{"compound": "orthorhombic CrCo5", "space_group": "Cmmm", "method": "PET-OMat-S (machine-learned potential)", "B_0 [GPa]": 139}